compound; symmetry; system; theory; remark; result
MnAg3Zn4; P4/mmm; -; DFT (r2SCAN); metallic, and in good metals electrons carry most of the heat; "ratio of bulk to shear moduli (K/G) 3.26; longitudinal speed of sound 4.09 km s⁻¹; sound velocity v_T (shear mode) 1.91 km s⁻¹; Debye-averaged speed of sound 2.15 km s⁻¹; Debye temperature θ_D 258 K; lower limit of lattice thermal conductivity 0.72 W/(m K)"
La2AgAl3; Cm; -; DFT (r2SCAN); -; "minimum Al–Al interatomic distance 2.67 Å; nearest-neighbour Ag–Al distance 2.73 Å; nearest-neighbour La–Al distance 3.20 Å; nearest-neighbour La–Ag distance 3.21 Å"
NaCl(100)/AgAuF4(100) interface; -; -; r2SCAN+rVV10; -; "work of separation (WoS) 0.454 J m⁻²; shortest film–substrate distance 2.36 Å; interface dipole -0.645 eV"
ZnYGaSn; Pmmm, No. 47; -; hybrid DFT (HSE06); doubtful; average Fermi velocity 7.044 10⁵ m/s
HfZrTaSe6; R3, No. 146; -; r2SCAN+D3(BJ); -; mean density of states in a window of roughly ±0.2 eV centred on E_F 0.404 states/eV per atom
SrIrPdIn2; P4/nmm; -; DFT (r2SCAN); -; "nearest-neighbour Ir–In distance 2.63 Å; nearest-neighbour Pd–In distance 2.67 Å; nearest-neighbour Sr–Ir distance 3.48 Å"
LiSbO2; P21/c, No. 14; -; r2SCAN+rVV10; -; "ΔE_hull 7 meV atom⁻¹; cohesive energy per atom 4.30 eV/atom; theoretical density 4.51 g/cm3; formation energy with SOC -1.767 eV/atom"
PdSb2O6; P-31m, No. 162; -; DFT (r2SCAN); -; "average volume of palladium atoms by Bader partitioning 15.1 Å^3; average volume of antimony atoms by Bader partitioning 9.1 Å^3; average volume of oxygen atoms by Bader partitioning 12.9 Å^3"
InP(001) with a Ru2Si overlayer; -; -; r2SCAN with HSE06 band edges; "this method failed a lab check: a barrier's change between two contacts on one III–V crystal; this method failed a lab check: a barrier's change between two nitrides or other such compounds on Si or Ge"; "E_c − E_F at the interface 0.393 eV; E_F − E_v at the interface 0.943 eV"
Rb2Ni2TeO6; C2/m, No. 12; -; r2SCAN+U; -; spacing between the uppermost valence band and the next one of like spin 0.00 eV
BaInGa2Sn; Imm2, No. 44; -; DFT (r2SCAN); metallic, and in good metals electrons carry most of the heat; "ratio of bulk to shear moduli (K/G) 2.50; longitudinal speed of sound 3.33 km s⁻¹; sound velocity v_T (shear mode) 1.70 km s⁻¹; Debye-averaged speed of sound 1.90 km s⁻¹; Debye temperature θ_D 189 K; lower limit of lattice thermal conductivity 0.42 W/(m K)"
Rb2BeAsH; P21/m, No. 11; -; r2SCAN+rVV10; -; "Be-site V_zz 1.03 ×10²¹ V/m²; beryllium electric field gradient (EFG) asymmetry parameter 0.24; Be quadrupolar coupling constant C_Q (absolute value) 1.32 MHz; max. NQR freq. (Be) 0.664 MHz; As-site V_zz 4.77 ×10²¹ V/m²; arsenic electric field gradient (EFG) asymmetry parameter 0.80"
RuO2F; Pnna, No. 52; -; DFT (r2SCAN); -; "vibrational free energy F_vib at T = 50 K 68 meV atom⁻¹; vibrational free energy F_vib at T = 100 K 66 meV atom⁻¹; vibrational free energy F_vib at T = 200 K 57 meV atom⁻¹; vibrational free energy F_vib at T = 298 K 41 meV atom⁻¹; vibrational free energy F_vib at T = 600 K -45 meV atom⁻¹; vibrational free energy F_vib at T = 1000 K -214 meV atom⁻¹"
MnRh5Zn6; Immm, No. 71; -; DFT (r2SCAN); -; bulk modulus B_0 175 GPa
PdRh2; P-3m1, No. 164; -; HISS; -; calculated band gap 0.00 eV
Li2PdZnO4; P2/m, No. 10; -; DFT (PBEsol); -; elastic Debye temperature θ_D 487.3 K
CuSiP; R3m, No. 160; -; r2SCAN with the gap of HSE06, with independent particles; -; max. principal RI (λ = 1550 nm) 3.26
KBa2V2F11; C2/m, No. 12; -; r2SCAN+U; -; "electron m* (∥ b) 16 m_0; c-axis electron effective mass 18 m_0"
Hf3ZrSe6Te2; P2/m, No. 10; -; rVV10; -; formation energy from the elements -1.15 eV/atom
Ni2PdTiO6; R3, No. 146; 600 K; r2SCAN+U; -; "cubic anharmonicity of the forces at classical thermal amplitudes as a percentage of the harmonic term 21; percentage contribution of four-phonon processes to the scattering of heat-carrying phonons 8; percentage of κ_lat carried by phonon coherences 9"
Pd6PtZn; Fm-3m, No. 225; -; DFT (r2SCAN); -; "colour parameter L* 86; CIE 1976 b* coordinate 7; C* value in CIELAB color space 7"
NbHTeSe; R3m, No. 160; -; hybrid DFT (HSE06); -; calculated band gap 1.63 eV
VNiGa; P4mm, No. 99; -; DFT (r2SCAN); -; formation energy from the elements -0.25 eV/atom
triclinic niobium trisulfide; -; N_S, on the 2i (0.04, 0.13, 0.84) site; r2SCAN+rVV10 with HSE06 band edges; -; "ZPL energy for hole capture by the -1 charge state 0.92 eV; reorganisation energy λ for hole capture by a centre of charge -1 0.29 eV; average vibrational quantum for hole capture by a center of charge -1 35 meV; lower limit of the Huang-Rhys parameter for hole capture at q = -1 8.3; ΔE_b (classical, nonradiative hole capture, q = -1) 0.35 eV; luminescence band maximum for radiative capture of a hole by the defect with charge -1 0.63 eV"
Sn7Ge9; P3m1, No. 156; -; hybrid DFT (HSE06); -; wavenumber of the lowest-lying optical phonon at the Brillouin zone centre (negative if imaginary) 24.60 1/cm
PdZrF6; P-31c, No. 163; -; DFT (r2SCAN); -; "electron density-of-states effective mass 33 m_0; 300 K effective density of conduction-band states N_C 4.7e+21 cm⁻³; spacing of the two lowest conduction bands in the spin channel of the CBM 0.00 eV; effective mass (holes) 17 m_0; hole density-of-states effective mass 16 m_0; N_v at 300 K 1.6e+21 cm⁻³"
Ba2Al3Ge; P-6m2; -; DFT (r2SCAN); -; "mean density of states in a window of roughly ±0.2 eV centred on E_F 0.588 states/eV per atom; orientationally averaged unscreened plasma frequency 2.983 eV; ab-plane unscreened plasma frequency 3.554 eV; unscreened plasma frequency along c 1.199 eV; product of resistivity and electron mean free path, averaged over directions 24.31 10⁻¹⁶ Ω m²; in-plane ρ_0 × λ (⊥ c) 17.28 10⁻¹⁶ Ω m²"
In2ZrF6; P-3m1, No. 164; -; optB88-vdW; without LO-TO splitting; maximum zone-center phonon frequency (no LO-TO splitting) 549 1/cm
CuAu2BiIn; P3m1, No. 156; -; SevenNet-0 (machine-learned potential); -; wavenumber of the lowest-lying optical phonon at the Brillouin zone centre (negative if imaginary) 22.82 1/cm
HfTi2Cr2N5; R3m, No. 160; +0.8% biaxial strain parallel to (0001); HSE12; -; net spin moment 0.54 μB per atom
Lu2O2(O2); C2/m, No. 12; p-type conduction; r2SCAN with spin–orbit coupling; -; "thermopower at 900 K for a doping level of 1e+18 cm⁻³ 829 μV K⁻¹; thermopower at 900 K for a doping level of 1e+19 cm⁻³ 630 μV K⁻¹; thermopower at 900 K for a doping level of 1e+20 cm⁻³ 433 μV K⁻¹; thermopower at 900 K for a doping level of 1e+21 cm⁻³ 244 μV K⁻¹"
Ca2MnWO6; P21/c, No. 14; -; r2SCAN+U; -; "rms displacement of Ca along the a axis at 298 K 0.086 Å; rms vibrational amplitude of Ca in the b direction at 298 K 0.081 Å; square root of the c-axis mean-square displacement (MSD) of Ca at 298 K 0.091 Å; rms displacement of Mn along the a axis at 298 K 0.077 Å; rms vibrational amplitude of Mn in the b direction at 298 K 0.074 Å; square root of the c-axis mean-square displacement (MSD) of Mn at 298 K 0.073 Å"